DFT results

- MgHf3O [Cmcm]: the Boltzmann equation for a metal (on r2SCAN's electron-phonon coupling, with PBEsol's spin-orbit correction) r2SCAN electron mean free path at 300 K, including any spin-orbit correction 3.9 nm, intrinsic (phonon-limited) resistivity ρ at 300 K 50.82 uOhm cm, line resistivity at 8 nm linewidth and 300 K (square cross-section, r2SCAN with any spin-orbit coupling correction) 42.4 uOhm cm, r2SCAN Drude scattering time τ of electrons at 300 K, including any SOC correction 10.0 fs, ratio of worst-direction to best-direction resistivity in r2SCAN, after any SOC correction 2.88, r2SCAN electron-phonon resistivity at 300 K in the lowest-resistivity direction, including any SOC correction 32.66 uOhm cm
- G-phase Mg6Ni16Ge7: phonons alone in r2SCAN, at 300 K r2SCAN electron mean free path at 300 K, including any spin-orbit correction 3.8 nm, intrinsic (phonon-limited) resistivity ρ at 300 K 63.46 uOhm cm